| Formula | Space group | Case | Theory | Remark | Formation energy with Fermi level in mid gap [eV] |
|---|---|---|---|---|---|
| Bi₃InSe₈Sn₂ | C2/m | vacant Sn site (Va(Sn)), under the most favorable growth conditions for the defect | r2SCAN+rVV10 with HSE06 band edges | further charges may be stable | 1.39 |
| CuAu-I ordered As₂GaIn | P-4m2 | Mg on the In site (Mg(In)), under the most favorable growth conditions for the defect | r2SCAN+rVV10 with HSE06 band edges | - | 0.44 |
| O₈ScSe₂V | P2₁/c | N on the O site (N(O)), crystallographic site 4e at (0.5, 0.57, 0.97), synthesis conditions most favoring the defect | r2SCAN with HSE06 band edges | - | 3.80 |
| 3R-WS2 | R3m | Re on W's site, in the growth that favours it most | r2SCAN+rVV10 with HSE06 band edges | - | 0.84 |